DFT results

## BaO6PtSe (P312, trigonal)
r²SCAN results
average electron effective mass: 1.30 m_e

## Cs4Mg3Cl10 (I4/mmm)
r²SCAN+rVV10 results
average electron effective mass: 0.49 m_e

## AlTe (P-3m1, trigonal)
r²SCAN+rVV10 results
average electron effective mass: 0.41 m_e

## PaPbPdSe3 (P21/m, monoclinic)
r²SCAN+rVV10 results
average electron effective mass: 1.40 m_e

## Ag2NpBr5 (P1)
r²SCAN+rVV10 results
average electron effective mass: 15.00 m_e

## BrH4ILi2O2 (Pmm2, orthorhombic)
mTASK results
average electron effective mass: 0.50 m_e

## In3O8Rb3Sn (R-3m, rhombohedral)
r²SCAN results
average electron effective mass: 0.34 m_e

## Cu2ErGaO7Sr2 (Ima2, orthorhombic)
r²SCAN results
average electron effective mass: 1.10 m_e

## Ba4O12ScU3 (C2/m, monoclinic)
r²SCAN+U results
average electron effective mass: 3.20 m_e

## AsF5Rb2 (Cmcm, orthorhombic)
r²SCAN results
average electron effective mass: 1.50 m_e

## AgBr4CsK2 (Cmcm, orthorhombic)
r²SCAN+rVV10 results
average electron effective mass: 0.45 m_e

## C2H6N10O2 (P-1, triclinic), under 3 GPa
r²SCAN+D3(BJ) results
remark: doubtful: two programs disagree under rVV10
average electron effective mass: 2.82 m_e

## BiSb3SeTe5, 2D form, uniaxially strained in-plane by +2%, normal to a shortest lattice vector
GGA-PBEsol results
average electron effective mass: 0.10 m_e

## Cs3NaS2 (P-4m2, tetragonal)
GGA-PBEsol results
average electron effective mass: 0.36 m_e

## PmPuO4 (R-3m)
r²SCAN results
average electron effective mass: 5.50 m_e

## BaGa4O8Sr (F-43m, cubic)
r²SCAN results
average electron effective mass: 0.30 m_e